Calculated properties

DFT-r2SCAN predicts that PtMn3H in P-4m2 has a unit cell volume of 59.90 Å³, a number of atoms in the cell of 5 and a volume per atom of 11.98 Å³. r2SCAN+U+rVV10 predicts that VSnO2 in Pnnm has a unit cell volume (Z = 4) of 216.5 Å³. r2SCAN+U predicts that NpUSr2O6 in P21/c has a unit cell volume of 320.6 Å³ and a number of formula units Z of 2. GFN1-xTB (tight binding) predicts that WSSe in P-6m2 has a unit cell volume of 214.9 Å³ and a number of atoms in the cell of 12.